DFT results

| Crystal | Symmetry | Functional | Result |
|---|---|---|---|
| orthorhombic BaTeSe | Imm2, #44 | r²SCAN+rVV10 | electronic density of states N(E<sub>F</sub>) with SO coupling 0.20 per eV per atom |
| trigonal MnThBr | P-3m1, #164 | r²SCAN+rVV10 | calculated VBM–CBM gap 0.09 eV |
| tetragonal TiSnO<sub>4</sub> | I-4m2, #119 | r2SCAN | maximum phonon frequency 824 cm⁻¹; highest Γ-point LO phonon wavenumber 824 cm⁻¹; phonon band centre 384 cm⁻¹; Debye temperature θ<sub>D</sub> from the average phonon frequency 736 K; maximum phonon gap 13 cm⁻¹; zero-point vibrational energy (ZPVE) 71.4 meV/atom |
| Pbcn CaB2O4(001) on C2/m SrBi2O4(100) | - | r²SCAN+rVV10 with HSE06 band edges | VBO (CaB<sub>2</sub>O<sub>4</sub> − SrBi<sub>2</sub>O<sub>4</sub>) -1.06 eV; CBO (CaB<sub>2</sub>O<sub>4</sub> − SrBi<sub>2</sub>O<sub>4</sub>) 2.63 eV |
| K₃IrCl₆ | P2₁/c, no. 14 | r²SCAN+SOC | spin splitting of the valence band 0.00 meV; k-linear spin-splitting coefficient of the valence band 0.00 eV Å; spin-orbit-induced spin splitting in the conduction band 0.00 meV; spin-splitting coefficient α for conduction electrons 0.00 eV Å |
| monoclinic SrTiSiO<sub>5</sub> | C2/c, #15 | r2SCAN | ΔE<sub>f</sub> -3.31 eV atom⁻¹ |
| orthorhombic YFeGa<sub>2</sub> | Cmmm, #65 | r2SCAN | Y-site V<sub>zz</sub> 3.56 ×10²¹ V/m²; asymmetry parameter η of the Y EFG tensor 0.19; Fe-site V<sub>zz</sub> 1.67 ×10²¹ V/m²; asymmetry parameter η of the Fe EFG tensor 0.68 |
| cubic NbRh<sub>7</sub> | Fm-3m, #225 | r2SCAN | ΔE<sub>f</sub> -0.26 eV atom⁻¹ |